Within DFT-HSE06, CsRb3Ag2PAs in Pm, #6 is found to have a unit cell volume of 271.4 Å³ and a number of formula units Z of 1.
Within DFT-r2SCAN, V2CrMn4Ga in I4/mmm, #139 is found to have a unit cell volume (16 atoms) of 221.3 Å³.